Q: What does MACE-MPA-0 (machine-learned potential) give for tetragonal ClLaO₄Sb₂ (P4/mmm, tetragonal)?
A: The unit cell volume is 136.2 Å³, the number of atoms in the cell is 8 and the volume per atom is 17.02 Å³.